DFT results

h-boron nitride (+3.6% shear deformation between [11-20] and [0001]) was studied in GFN1-xTB (tight binding), where its strain energy Es equals 0.012 meV atom⁻¹ and its shear component of the stress tensor equals 0.013 GPa. diamond (carbon) (under biaxial strain of +2.4% in the (110) plane) was studied in SCC-DFTB (tight binding), where its strain energy Es equals 26.95 meV atom⁻¹ and its mean biaxial stress (tension positive) equals 30.02 GPa.